{"formula": "monoclinic GeSc₂Te₄", "sg": "C2/m", "xc": "r2SCAN+rVV10", "energy above the hull (EAH) [meV atom⁻¹]": 52, "cohesive energy [eV atom⁻¹]": 4.21, "theoretical density [g/cm³]": 5.42, "formation energy with SOC [eV atom⁻¹]": -0.989}
{"formula": "tetragonal GeHg₂Se₄", "sg": "I4̄", "xc": "DD-RSH-CAM with spin-orbit coupling", "theoretical lowest direct band-to-band transition energy minus band gap in DD-RSH-CAM [eV]": 0.00}